crystal & space group & theory & reflectance (450 nm) [%] & reflectance (550 nm) [%] & reflectance (633 nm) [%] & reflectance (650 nm) [%] \\
\hline
RhZnGe & P4/nmm & r²SCAN & 41 & 35 & 42 & 46 \\
Y$_{12}$Pd$_{6}$Al & No. 204 & r²SCAN & 56 & 54 & 56 & 56 \\
Sc$_{3}$Ni$_{3}$Si & No. 12 & r²SCAN & 50 & 54 & 57 & 58 \\
Ni2GaGe2 & Pmmn & r²SCAN & 54 & 60 & 60 & 60 \\
Ba$_{2}$NiAs$_{3}$ & No. 69 & r2SCAN+rVV10 & 36 & 42 & 42 & 42 \\
SrCaGa2Sn2 & P63/mmc & r²SCAN & 56 & 57 & 58 & 58 \\
Sc4Ni3Al16 & P4/mmm & r²SCAN & 57 & 58 & 54 & 54 \\
Ti2Pd2Cu2InAl & P-4m2 & r²SCAN & 41 & 40 & 45 & 46 \\
Zr$_{2}$Ag & No. 12 & r²SCAN & 57 & 58 & 58 & 57 \\
Nb5ZnSn3 & P63/mcm & r²SCAN & 46 & 48 & 52 & 53 \\
HfRuAl$_{3}$ & No. 221 & r²SCAN & 48 & 50 & 53 & 54 \\
Mn2Am2O7 & Fd-3m & r2SCAN+U & 19 & 19 & 12 & 10 \\
PdInSn$_{2}$ & No. 11 & r²SCAN & 71 & 70 & 71 & 72 \\
vanadium & No. 223 & r²SCAN & 53 & 61 & 61 & 61 \\
Sr$_{6}$RhAu & No. 12 & r2SCAN+rVV10 & 49 & 58 & 61 & 61 \\
Sc$_{3}$Cu$_{2}$Ga$_{2}$ & No. 71 & r²SCAN & 39 & 51 & 57 & 58 \\
BaIn$_{2}$Sn$_{4}$ & No. 65 & r²SCAN & 69 & 68 & 67 & 68 \\
Ca$_{2}$Au$_{15}$Sn$_{2}$ & No. 166 & r²SCAN & 52 & 58 & 67 & 68 \\
ordered LaMg$_{1.5}$Zn$_{0.5}$ & No. 166 & r²SCAN & 60 & 70 & 67 & 67 \\
Y2Ni2Ag & Cmmm & r²SCAN & 51 & 57 & 57 & 57 \\
FePd2Pt & P4/mmm & r²SCAN & 67 & 68 & 68 & 67 \\
ytterbium telluride & No. 225 & r2SCAN+rVV10 & 23 & 20 & 19 & 19 \\
NbCuGe & Pnma & r²SCAN & 49 & 51 & 51 & 51 \\
Zr$_{6}$MoRu$_{5}$ & No. 65 & r²SCAN & 53 & 55 & 55 & 55 \\